DFT results

NpCuNO (space group No. 129) by LDA (remark: another spin order may be lower) -> magnetic moment per formula unit 2.99 μB
Ca3RuFe2O9 (space group No. 164) by r²SCAN (remark: another spin order may be lower) -> magnetic moment per formula unit 10.43 μB
KV2SiO6 (space group Cc) by r²SCAN+U -> magnetic moment per formula unit 3.0 μB
Pt4Pd6LiNi (space group I4/mmm) by r²SCAN+rVV10 (remark: another spin order may be lower) -> magnetic moment per formula unit 4.10 μB